Simulation summary

compound, symmetry, method, result
Mg(BrO3)2, No. 4, DFT (r2SCAN), unit cell volume (18 atoms) 261.7 Å³
Tl2Na3Ag3Se4, No. 8, MACE-MPA-0 (machine-learned potential), unit cell volume (Z = 2) 686.1 Å³
Ta2ReRu, No. 225, SevenNet-l3i5 (machine-learned potential), unit cell volume 260.7 Å³; number of atoms in the cell 16
MnNiPdO6, No. 149, r2SCAN+rVV10, unit cell volume (9 atoms) 94.13 Å³
Na2ThBr6, P-31m, vdW-DF2, unit cell volume (Z = 1) 316.7 Å³
LiZrRhPb, No. 216, DFT (r2SCAN), unit cell volume (Z = 4) 295.8 Å³; volume per atom 18.49 Å³
BaSrPbMn2Al9O20, No. 1, r2SCAN+U, unit cell volume (34 atoms) 416.8 Å³; volume per atom 12.26 Å³
antifluorite K2S, -, "MACE-MPA-0 (a learned potential that was trained on PBE), at its own relaxed structure and not DFT's", unit cell volume 418.9 Å³; number of formula units Z 4
Co2PdNi3, No. 12, DFT-PBEsol, unit cell volume (12 atoms) 134.3 Å³
PdCu8, No. 139, DFT-PBEsol, unit cell volume (Z = 2) 210.8 Å³; volume per atom 11.71 Å³
HoIr, No. 221, DFT-PBE, unit cell volume 39.64 Å³; number of atoms in the cell 2
IrN2, No. 14, DFT (r2SCAN), unit cell volume 111.0 Å³; number of atoms in the cell 12